Computed values

We ran DFT (r2SCAN) on La2Zn7Sn [P-4m2] and found that its resistivity × MFP, worst axis is 25.4 ×10⁻¹⁶ Ω m².
When Li5MgSbTe2 [Imm2] is calculated with r2SCAN+rVV10, the heat of formation is -0.99 eV atom⁻¹.
We ran DFT (LDA) on Ti2Se3 [R-3m] and found that its density of states within about 0.2 eV of the Fermi energy is 0.932 states/eV per atom.
When GaPb in contact with a-Al2O3 is calculated with DFT (r2SCAN) (remark: a learned potential made the glass), the vacuum WF of the gate electrode with the dielectric removed is 3.96 eV and the unrelaxed interfacial separation energy per unit area is 0.399 J m⁻².
When MgIn3Bi [P-1] is calculated with r2SCAN+rVV10, the DOS at the Fermi level (SOC included) is 0.38 per eV per atom.
We ran DFT (r2SCAN) on Ba2NH [R-3m] and found that its shear modulus of elasticity is 20.7 GPa, its Young's modulus (Y) is 51.9 GPa, its transverse contraction ratio is 0.26, its crystal density is 5.01 g/cm³, its bulk modulus (K) is 34.9 GPa and its universal anisotropy index A^U is 0.37.
We ran DFT (r2SCAN) on Pd2Si [Pnma] and found that its electric field gradient Vzz at Si is -1.50 ×10²¹ V/m² and its EFG asymmetry parameter η at the Si site is 0.29.
We ran r2SCAN+U+rVV10 on (NH4)2VOF4 [Pna2_1] and found that its energy above hull (E_hull) is 8 meV per atom and its crystal density is 2.36 g/cm³.